Simulation summary

| compound | space group | functional | remark | formation energy [eV per atom] | experiment |
|---|---|---|---|---|---|
| NbW5Mo2 | P42/mmc | r2SCAN meta-GGA | - | -0.03 | - |
| Ti2Mo2Se5Te3 | P3m1 | HSE06 hybrid DFT | doubtful: it includes the strain energy of another functional's geometry | -0.75 | - |
| Pd5Ga | P-62m | r2SCAN meta-GGA | - | -0.32 | - |
| RbCN | R3m | RPA@r2SCAN | - | -0.41 | RbCN (Fm-3m): formation enthalpy -117 kJ/mol, or -0.404 eV/atom (298.15 K) |